First-principles data

tetragonal Ti₃ReNi₂ (P4/mmm); hybrid DFT (HSE06); unit cell volume (Z = 1): 83.40 Å³; volume per atom: 13.90 Å³
orthorhombic La₆AgIn₅ (Cmmm); DFT (PBEsol); unit cell volume: 698.9 Å³; number of atoms in the cell: 24
rhombohedral strontium orthovanadate (R3̄m); DFT (PBEsol); unit cell volume (hexagonal axes): 538.2 Å³; number of atoms in the cell: 39
GaNbWS5 (P63mc); r²SCAN+rVV10; unit cell volume (16 atoms): 300.0 Å³
tetragonal RhNi (P4/mmm); PET-OMAD-S (machine-learned potential); unit cell volume (Z = 1): 23.96 Å³
orthorhombic AlNbCl₈ (Cmcm); r²SCAN+rVV10; unit cell volume (40 atoms): 1064 Å³
rhombohedral ordered HgS₀.₅Te₀.₅ (R3m); PET-OMAD-S (machine-learned potential); unit cell volume (hexagonal axes, 12 atoms): 358.3 Å³
rhombohedral CsCu₄P₂ (R3̄m); DFT (r2SCAN); unit cell volume (hexagonal axes, Z = 3): 378.8 Å³
orthorhombic dithorium trisulfide (Pnma); hybrid DFT (HSE06); unit cell volume (20 atoms): 463.2 Å³
rhombohedral ordered In₀.₂Al₀.₈Sb₀.₈As₀.₂ (R3m); DFT-LDA; unit cell volume (hexagonal axes, 30 atoms): 852.8 Å³
tetragonal Ti₂HgC₂ (P4mm); MACE-MPA-0 (machine-learned potential); unit cell volume (Z = 1): 83.24 Å³; volume per atom: 16.65 Å³
orthorhombic LaZr₂Ge (Cmcm); hybrid DFT (HSE06); unit cell volume: 409.7 Å³; number of formula units Z: 4